First-principles data

Ba4IrSn (space group C2/c)
functional: DFT (r2SCAN)
NN Ba–Ir separation: 3.19 Å
NN Ba–Sn separation: 3.56 Å

Sr2Ag2In (space group P4/mbm)
functional: DFT (r2SCAN)
minimum Ag–Ag interatomic distance: 2.78 Å
NN Sr–Ag separation: 3.15 Å
NN Ag–In separation: 3.25 Å

La2AuO4 (space group Cmce)
functional: DFT (r2SCAN)
NN Au–O separation: 2.12 Å
NN La–O separation: 2.38 Å

Rb2AgCaCl5 (space group Cmc21)
functional: r2SCAN+rVV10
NN Ag–Cl separation: 2.48 Å
NN Ca–Cl separation: 2.73 Å
NN Rb–Cl separation: 3.15 Å

BaCa2Zn2Si2 (space group R-3m)
functional: DFT (r2SCAN)
NN Zn–Si separation: 2.56 Å
NN Ca–Zn separation: 2.97 Å
NN Ba–Si separation: 3.57 Å

Ni2CuIn (space group Pmmn)
functional: DFT (r2SCAN)
NN Ni–Cu separation: 2.50 Å
NN Ni–In separation: 2.60 Å

ZnAl2Te2Se2 (space group P1)
functional: r2SCAN+rVV10
NN Al–Se separation: 2.41 Å
NN Zn–Se separation: 2.48 Å
NN Al–Te separation: 2.61 Å

HfRhPtZn (space group F-43m)
functional: DFT (r2SCAN)
NN Hf–Pt separation: 2.73 Å
NN Hf–Rh separation: 2.73 Å
NN Rh–Zn separation: 2.73 Å